Simulation summary

compound; symmetry; theory; remark; result
CaBe2Te2; R-3m; r2SCAN+rVV10; -; "volume of the conventional unit cell (hexagonal axes) 353.1 Å³; number of atoms in the cell 15"
Li4GaRuO6; C2; DFT-r2SCAN; -; "volume of the conventional unit cell 211.9 Å³; number of formula units Z 2; volume per atom 8.830 Å³"
double perovskite Ba2ScTaO6; Fm-3m; r2SCAN+D3(BJ)-ATM; -; volume of the conventional unit cell (Z = 4) 555.2 Å³
calcite-type InBO3; R-3c; DFT-r2SCAN; -; volume of the conventional unit cell (hexagonal axes, 30 atoms) 316.0 Å³
cubic ZnIn2S4; Fd-3m; r2SCANh; -; "volume of the conventional unit cell 1198 Å³; number of atoms in the cell 56"
LiGeTaO5; P2_1/c; DFT-r2SCAN; -; "volume of the conventional unit cell 401.6 Å³; number of atoms in the cell 32"
neptunium tetrabromide; I4_1/amd; SevenNet-0 (machine-learned potential); -; "volume of the conventional unit cell (Z = 4) 651.0 Å³; volume per atom 32.55 Å³"
Nb2CN; P4/mmm; AM05; -; "volume of the conventional unit cell 43.06 Å³; number of formula units Z 1; volume per atom 10.77 Å³"
BAl4As4Sb; I-4m2; DFT-PBEsol; -; volume of the conventional unit cell (20 atoms) 440.2 Å³
InAlPSb; Pm; PET-OMat-S (machine-learned potential); -; volume of the conventional unit cell (8 atoms) 223.7 Å³
Kr; Im-3m; rVV10; doubtful: two programs disagree under rVV10; "volume of the conventional unit cell 86.13 Å³; number of atoms in the cell 2"
AgInTe; Pnma; r2SCAN+rVV10; -; "volume of the conventional unit cell 325.8 Å³; number of formula units Z 4"
TlBiOSe; C2/m; MACE-MPA-0 (machine-learned potential); -; "volume of the conventional unit cell 396.0 Å³; number of formula units Z 4"
BaIn2; P6/mmm; optB88-vdW; -; volume of the conventional unit cell (Z = 1) 107.5 Å³
RuCoSi4; R-3m; DFT-PBE; -; "volume of the conventional unit cell (hexagonal axes) 252.9 Å³; number of formula units Z 3"
Sn9Si7; P3m1; GFN1-xTB (tight binding); -; "volume of the conventional unit cell 451.1 Å³; number of formula units Z 1; volume per atom 28.19 Å³"
Mg6MnGa2; P-62m; DFT-PBEsol; not the ground state; "volume of the conventional unit cell 170.8 Å³; number of formula units Z 1"
BiSbTe3; P2/m; PBE+D3(BJ); -; volume of the conventional unit cell (Z = 2) 326.5 Å³
HfZrGeO6; P3m1; DFT-PBE; -; volume of the conventional unit cell (Z = 1) 94.70 Å³
Y6ScAlN8; P2/m; DFT-r2SCAN; -; "volume of the conventional unit cell 215.8 Å³; number of formula units Z 1; volume per atom 13.49 Å³"
Sc2B; P-6m2; DFT-r2SCAN; -; volume of the conventional unit cell (Z = 4) 207.2 Å³
AgAuZnSiSe4; I-4; PET-MAD-S 1.6 (machine-learned potential); -; "volume of the conventional unit cell (Z = 2) 381.9 Å³; volume per atom 23.87 Å³"
Y2TaNbO8; P-1; MACE-MPA-0 (machine-learned potential); -; "volume of the conventional unit cell 305.3 Å³; number of atoms in the cell 24"
MgHfZnCd; Cm; DFT-r2SCAN; -; "volume of the conventional unit cell 608.7 Å³; number of atoms in the cell 32"
MgCd2Zn2S5; Imm2; WC; -; "volume of the conventional unit cell 449.1 Å³; number of atoms in the cell 20"
La2SnSb2Te2Se; P4/nmm; r2SCAN+rVV10; -; "volume of the conventional unit cell 479.4 Å³; number of formula units Z 2"
β-gallium(III) selenide; -; PET-OMAD-S (machine-learned potential); -; volume of the conventional unit cell (20 atoms) 486.5 Å³
Pd5Al; P4/mmm; DFT (LDA); -; "volume of the conventional unit cell (6 atoms) 83.98 Å³; volume per atom 14.00 Å³"
hexagonal sodium bismuthide; P6_3/mmc; SevenNet-l3i5 (machine-learned potential); -; volume of the conventional unit cell (Z = 2) 254.1 Å³
hexagonal tantalum diboride; -; PET-OMAD-S (machine-learned potential); -; volume of the conventional unit cell (Z = 1) 27.10 Å³
Sc4ZrIn; Pmmm; DFT-r2SCAN; -; volume of the conventional unit cell (6 atoms) 141.8 Å³
CdHgZn2S4; I-42m; DFT-PBEsol; -; volume of the conventional unit cell (16 atoms) 351.5 Å³